Calculated properties

CaAl4O7 (C2/c); r²SCAN shifted to the HSE06 gap; refractive index in the long-wavelength limit: 1.61; optical permittivity ε_opt: 2.58; index of refraction at 589 nm: 1.62; static electronic birefringence: 0.018; birefringence at 589 nm: 0.019; reciprocal dispersive power: 65; vs observed: refractive index = 1.64 (single crystal, approximate, 0.4% Nd), size of the birefringence = 0.035 (monoclinic, single crystal, at 589 nm)
ScPd8Al2 (Immm, #71); r2SCAN meta-GGA; shear modulus: 54.9 GPa; modulus of elasticity in tension: 147 GPa; Poisson ratio (ν): 0.34; density: 9.36 g/cc; K: 156 GPa; universal elastic anisotropy index: 0.33
CaBi2F12 (P-1, #2); r²SCAN+rVV10; vibrational Helmholtz energy A_vib at 50 K: 48 meV atom⁻¹; vibrational Helmholtz energy A_vib at 100 K: 44 meV atom⁻¹; vibrational Helmholtz energy A_vib at 200 K: 28 meV atom⁻¹; vibrational Helmholtz energy A_vib at 298 K: 2 meV atom⁻¹; vibrational Helmholtz energy A_vib at 600 K: -115 meV atom⁻¹; vibrational Helmholtz energy A_vib at 1000 K: -328 meV atom⁻¹
Hf/Ge (111) Schottky junction; r2SCAN meta-GGA; interfacial energy γ: -0.97 J/m2
ScAl3 (R-3m, #166); HSEsol; calculated E_g: 0.00 eV
BaNi2Si2 (Cmcm, #63), point defect V_Si^{0}, Si-rich; r2SCAN meta-GGA; energy of formation with atoms fixed at their unrelaxed positions: 2.98 eV; total magnetic moment change ΔM: 0.0 Bohr magnetons
(100)-oriented CaYSe2F surface (P4/nmm, #129), 5.9 Å film; r2SCAN meta-GGA (remark: doubtful: the cell's symmetry or starting geometry may have kept it from a lower structure); DOS within ~0.2 eV of E_F: 0.157 states/eV per atom
K2Li2SeTe (P4mm, #99), +1.2% uniaxial strain along [110]; r²SCAN+D3(BJ) (remark: without LO-TO splitting); maximum zone-center phonon frequency (no LO-TO splitting): 356 cm-1
zinc-blende BeS (F-43m, #216), -1% biaxial strain in the (110) plane; r2SCAN meta-GGA; lowest zone-centre optic mode frequency (negative when imaginary): 569.4 cm-1
Ca2C3 (Fdd2, #43); r2SCAN meta-GGA; E_above_hull: 143 meV atom⁻¹; atomisation energy per atom: 5.54 eV per atom; density: 2.40 g/cc
GdCrTeO6 (P-31c, #163), at 300 K; r²SCAN+U; a-axis lattice thermal conductivity of a single 100 nm grain: 7.3 W/m·K; b-axis lattice thermal conductivity of a single 100 nm grain: 7.3 W/m·K; c-axis κ_ph within one 100 nm crystallite: 5.6 W/m·K
CmCl3 (P63/m), at 600 K; r2SCAN meta-GGA; phonon frequency at 50% of cumulative κ_lat (grain size 100 nm): 41 cm-1; phonon frequency at 90% of cumulative κ_lat (grain size 100 nm): 173 cm-1
β-CuSCN (P63mc, #186), conduction-band electrons; HSE06+SOC; S at carrier concentration 1e+18 cm⁻³ and T = 600 K: -717 uV/K; S at carrier concentration 1e+19 cm⁻³ and T = 600 K: -519 uV/K; S at carrier concentration 1e+20 cm⁻³ and T = 600 K: -322 uV/K; S at carrier concentration 1e+21 cm⁻³ and T = 600 K: -136 uV/K
InNbO3 (R3m, #160); DFT (PBEsol); lowest zone-centre optic mode frequency (negative when imaginary): 90.12 cm-1
SnO2 (Pbca, #61); r2SCAN meta-GGA; average ε_∞: 4.818; orientationally averaged refractive index in the long-wavelength limit: 2.195; vs observed: SnO2 (rutile, P42/mnm): electronic permittivity = 3.92 (low temperature), refractive index = 2 (approximate)
Ru7Si2O12 (C2/c, #15); HISS (remark: doubtful); calculated E_g (direct): 0.516 eV
Tl2TcF6 (P-3m1, #164); r2SCAN meta-GGA; n(Tl 6s) per atom summed over filled states: 1.9; centroid of the occupied Tl 6s PDOS (E_VBM = 0): -2.65 eV; n(Tl 6p) per atom summed over filled states: 0.4; centroid of the occupied Tl 6p PDOS (E_VBM = 0): -4.40 eV; n(Tc 4d) per atom summed over filled states: 4.5; centroid of the occupied Tc 4d PDOS (E_VBM = 0): -3.23 eV
filled skutterudite EuFe4P12; r2SCAN meta-GGA; d ln M/d ln V: 0.66; K: 157 GPa
C8H9NO (P-1, #2); G0W0+BSE; binding energy E_b of the lowest-energy direct exciton: 1.964 eV; energy of the first bright exciton: 4.984 eV; RI at 589 nm (incl. excitons): 1.726
AgZnPO4 (P21/c), Ag on Zn's site; r²SCAN with HSE06 band edges (remark: further charges may be stable); zero-phonon line for electron capture in charge state 0: 1.64 eV; d_FC (electron capture, initial charge state 0): 0.98 eV; mean phonon energy ħω for electron capture at q = 0: 63 meV; classical barrier for nonradiative electron capture in the 0 charge state: 0.11 eV; vertical emission energy for radiative electron capture by the 0 state: 0.65 eV; FWHM at 300 K of the luminescence from electron capture by a centre of charge 0: 0.64 eV
KSmP4O12 (C2/c); HSE06 hybrid DFT; optical permittivity ε_opt: 2.52; n: 1.59; birefringence Δn: 0.009; optical reflectivity at photon energies below E_g: 0.052; electronic polarizability α_e: 19.4 Å³ per formula unit
Zr4Ni2N (Fd-3m, #227); r2SCAN meta-GGA; absolute value of the nuclear quadrupole coupling constant of nitrogen: 0.224 MHz; max. NQR freq. (N): 0.168 MHz
RhBr3 (C2/m, #12); rev-vdW-DF2 (remark: without LO-TO splitting); maximum zone-center phonon frequency (no LO-TO splitting): 251 cm-1
Fe6Si5 (C2/m, #12); r2SCAN meta-GGA; density: 6.16 g/cc
W5B21 (P63/m, #176); HSE06 hybrid DFT; cell parameter a: 8.947 Å; unit-cell edge length c: 6.323 Å
YSc2AlS6 (R3, #146), at 300 K; r2SCAN meta-GGA; median mean free path (MFP) of heat-conducting phonons: 49 nm; median phonon group velocity (heat-carrying modes): 3.2 km/s; median heat-carrier lifetime: 12 ps
CuInAlTe4 (I-4, #82); r²SCAN+rVV10; net magnetic moment μ: 0.00 Bohr magnetons per atom
AgInTe2 (I-42d, #122), point defect In_i; r²SCAN+rVV10 with HSE06 band edges; donor level (0/+1) above E_v: 0.98 eV; donor level (0/+1) below E_c: 0.01 eV
Ag2GaBO4 (I-4, #82); r2SCAN meta-GGA; 16 component of the elastic stiffness tensor in Voigt notation: -2.2 GPa
SrTaF6 (R-3m, #166); HSE06 hybrid DFT; max. abs. magnetic moment per Ta atom (within atomic spheres): 0.41 Bohr magnetons
Hf7ZrO16 (P1), O vacancy, site 1a at 0.19 0.55 0.4, in the growth that favours it most; r²SCAN with HSE06 band edges (remark: further charges may be stable); formation energy E_f of the defect with charge +2 for a Fermi level at the top of the valence band: -6.25 eV; formation energy E_f of the defect with charge +1 for a Fermi level at the top of the valence band: -2.73 eV; formation energy E_f of the defect with charge 0 for a Fermi level at the top of the valence band: 1.32 eV
BaTiF6 (R-3m, #166), point defect F_i; HSE06 hybrid DFT; donor level (0/+1) above E_v: 1.42 eV; donor level (0/+1) below E_c: 5.30 eV; acceptor level (−1/0) above E_v: 2.35 eV; acceptor level (−1/0) below E_c: 4.36 eV